1. orthorhombic Ni3Te2 [Ibam]: r2SCAN meta-GGA formation energy -0.10 eV per atom
2. orthorhombic AgLiS [Cmme]: SCAN formation energy -0.84 eV per atom
3. Ag2PoAt [P-1]: r2SCAN+rVV10 formation energy -0.03 eV per atom
4. orthorhombic Hf4In2Zn [Cmmm]: r2SCAN meta-GGA formation energy -0.17 eV per atom
5. CsK2CuS2 [Pnnm]: r2SCAN+rVV10 formation energy -1.08 eV per atom
6. tetragonal La2PbPd2 [P4/mbm]: r2SCAN meta-GGA formation energy -0.91 eV per atom
7. monoclinic AsGa3InN3 [Cm]: r2SCAN meta-GGA formation energy -0.28 eV per atom
8. Li2TeCl6 [P-31c]: DFT-LDA formation energy -1.36 eV per atom
9. tetragonal AlCd3Ni4 [I4/mmm]: r2SCAN meta-GGA formation energy -0.07 eV per atom
10. hexagonal AlCdNiZr [P-6m2]: r2SCAN meta-GGA formation energy -0.26 eV per atom
11. cubic Co7Sn [Fm-3m]: vdW-DF-cx (remark: doubtful: it includes the strain energy of another functional's geometry) formation energy 0.12 eV per atom
12. tetragonal diplatinum silicide (Pt2Si) [I4/mmm]: RPA@PBEsol (remark: doubtful: it includes the strain energy of another functional's geometry) formation energy -0.68 eV per atom; vs measured: formation enthalpy -213 kJ/mol (298 K)
13. monoclinic BiLaNa2S2Se2 [P2/m]: optB88-vdW formation energy -1.44 eV per atom
14. hexagonal InSc3: r2SCAN+rVV10 formation energy -0.39 eV per atom
15. kagome iron germanide: r2SCAN+D4 formation energy -0.01 eV per atom
16. CdLi5 [P-62m]: r2SCAN meta-GGA formation energy -0.13 eV per atom